* Zr4GeC3 (P63/mmc): r²SCAN R(450 nm) 47 %, R(550 nm) 48 %, R(633 nm) 51 %, R(650 nm) 51 %
* Ca₂Ir₂Si (C2/c): r²SCAN total DOS at the Fermi energy calculated with SOC 0.22 per eV per atom, SOC-corrected cohesive energy 5.11 eV atom⁻¹